DFT results

formula; space group; method; result
CaSc2Te4; #10; Boltzmann equation in the hybrid HSE06; "κC/(κP + κC) at 300 K (phonon BTE, HSE06) 3.48 %; lattice thermal conductivity anisotropy ratio κ_max/κ_min at 300 K (BTE, HSE06) 2.30; smallest eigenvalue of κ_lat (HSE06, phonon BTE, T = 300 K) 2.09 W/mK; mean relative phonon linewidth at 300 K (HSE06) 1.9 %; average lattice thermal conductivity at 300 K from the Boltzmann transport equation (HSE06) 3.70 W/mK"
MgNi2F6; #162; Boltzmann equation in the hybrid HSE06; "κC/(κP + κC) at 300 K (phonon BTE, HSE06) 4.25 %; average phonon linewidth as a percentage of frequency at 300 K from a BTE calculation at the HSE06 level 1.37 %"
MgTa2O6; Pbcn; Boltzmann equation in the hybrid HSE06; "κC/(κP + κC) at 300 K (phonon BTE, HSE06) 12.57 %; lattice thermal conductivity anisotropy ratio κ_max/κ_min at 300 K (BTE, HSE06) 1.64; lowest principal lattice thermal conductivity κ_lat at T = 300 K with the HSE06 hybrid functional 3.51 W/mK; average phonon linewidth as a percentage of frequency at 300 K from a BTE calculation at the HSE06 level 2.27 %; average lattice thermal conductivity at 300 K from the Boltzmann transport equation (HSE06) 4.84 W/mK"
Ag2BeGeSe4; #82; Boltzmann equation in the hybrid HSE06; "κC/(κP + κC) at 300 K (phonon BTE, HSE06) 10.46 %; lattice thermal conductivity anisotropy ratio κ_max/κ_min at 300 K (BTE, HSE06) 1.32; smallest eigenvalue of κ_lat (HSE06, phonon BTE, T = 300 K) 0.93 W/mK; average phonon linewidth as a percentage of frequency at 300 K from a BTE calculation at the HSE06 level 4.10 %; average lattice thermal conductivity at 300 K from the Boltzmann transport equation (HSE06) 1.13 W/mK; HSE06 mean lattice thermal conductivity κ_lat at 300 K including boundary scattering in 20 nm grains 0.551 W/mK"